Calculated properties

| formula | space group | theory | spin contribution to the Ti magnetic moment [μB] | spin contribution to the Mn magnetic moment [μB] |
|---|---|---|---|---|
| Mn<sub>2</sub>Ti | P6<sub>3</sub>/mmc | MS2 | 0.10 | 1.47 |